Simulation summary

* CaYFeO4 [Cmc21]: r2SCAN+U unit-cell volume (28 atoms) 346.4 Å³
* Hg3S2Se [C2]: PBE+D3(BJ) unit cell volume (12 atoms) 295.6 Å³
* CsSbS2 [P21/c]: HSE06+D3 unit cell volume 491.2 Å³, number of atoms in the cell 16
* C13H17NO2Se [P-1]: r2SCAN+rVV10 cell volume (Z = 2) 642.6 Å³, volume per atom 9.450 Å³
* ε-SnCu3 [Pmmn]: PBEsol unit cell volume 110.8 Å³, number of atoms in the cell 8, volume per atom 13.85 Å³
* ordered KAuSe0.25S1.75 [Imm2]: HSE06 cell volume V (32 atoms) 828.2 Å³
* U2FeS5 [C2/c]: r2SCAN cell volume (Z = 4) 654.4 Å³
* WBi2O6 [Aea2]: PET-OMat-S (machine-learned potential) unit cell volume (36 atoms) 518.8 Å³, volume per atom 14.41 Å³
* ZnMgAsCl [P3m1]: r2SCAN (remark: doubtful: the cell's symmetry or starting geometry may have kept it from a lower structure) cell volume V 103.5 Å³, number of formula units Z 1
* Zn3Zr2Hf2 [P6/mmm]: r2SCAN cell volume V 129.7 Å³, number of formula units Z 1
* TiHfMgSrO6 [F-43m]: AM05 volume of the unit cell 500.3 Å³, number of atoms in the cell 40
* Na3C2As [R-3m]: r2SCAN cell volume (hexagonal axes) 1410 Å³, number of formula units Z 12, volume per atom 19.59 Å³
* Fe2AlB2 [Cmmm]: PBEsol unit cell volume 89.81 Å³, number of formula units Z 2, volume per atom 8.981 Å³
* C14 TaCo2 [P63/mmc]: PBEsol volume of the unit cell (12 atoms) 147.2 Å³
* Sn2Co2Y [P21/m]: r2SCAN unit cell volume (10 atoms) 193.5 Å³
* ordered SrPdAuSi0.5Ge1.5 [C2]: PET-OMat-S (machine-learned potential) cell volume V 415.5 Å³, number of atoms in the cell 20